First-principles data

| Formula | Space group | Functional | Result |
|---|---|---|---|
| MgZn2Te3 | P3m1 | PBEsol | conventional cell volume (Z = 2) 356.1 Å³ |
| CoNiW2As4 | P-3m1 | LDA | conventional cell volume 116.1 Å³; number of atoms in the cell 8; volume per atom 14.51 Å³ |